{"compound": "HfPdAuIn", "space_group": "F-43m, no. 216", "method": "DFT-r2SCAN", "convex hull distance ΔE_hull [meV per atom]": 68, "E_coh [eV per atom]": 4.66, "electronic density of states at the Fermi level N(EF) [per eV per atom]": 0.39, "bare Sommerfeld coefficient [mJ/(mol K²)]": 3.64, "theoretical density [g/cm³]": 13.55, "energy of formation including the spin-orbit interaction [eV per atom]": -0.601}
{"compound": "Ni2Au2Zn3", "space_group": "C2/m", "method": "DFT-r2SCAN", "convex hull distance ΔE_hull [meV per atom]": 68, "E_coh [eV per atom]": 3.09, "electronic density of states at the Fermi level N(EF) [per eV per atom]": 0.45, "bare Sommerfeld coefficient [mJ/(mol K²)]": 7.35, "theoretical density [g/cm³]": 12.21, "energy of formation including the spin-orbit interaction [eV per atom]": -0.165}